Simulation summary

formula, symmetry, theory, input bandgap (HSE06+SOC) [eV]
RbInTe2, "I4/mcm, no. 140", r²SCAN's bands fitted to HSE06's (with spin-orbit coupling), 1.63
chalcopyrite LiInTe2, -, r²SCAN's bands fitted to HSE06's (with spin-orbit coupling), 1.98
α-GeTe, -, r²SCAN's bands fitted to HSE06's (with spin-orbit coupling), 0.61
ZnHfN2, P3m1, r²SCAN's bands fitted to HSE06's (with spin-orbit coupling), 3.31
K3Sb7O9S3, P63, r²SCAN's bands fitted to HSE06's (with spin-orbit coupling), 2.49
As2Se3, "Pnma, no. 62", r²SCAN's bands fitted to HSE06's (with spin-orbit coupling), 1.15